Within r²SCAN+rVV10, As1 Bi2 Ca2 Sc2 (space group No. 139) is found to have a field gradient Vzz (As) of 7.78 ×10²¹ V/m², a field gradient's asymmetry (As) of 0.00, a quadrupole coupling size (As) of 58.5 MHz and a highest NQR line (As) of 29.3 MHz.

WNi3Pd2 (space group Cmmm) was studied in DFT (r2SCAN), where its field gradient Vzz (W) equals -4.40 ×10²¹ V/m², its field gradient's asymmetry (W) equals 0.20, its field gradient Vzz (Pd) equals -3.30 ×10²¹ V/m², its field gradient's asymmetry (Pd) equals 0.67, its quadrupole coupling size (Pd) equals 52.6 MHz and its highest NQR line (Pd) equals 14.7 MHz.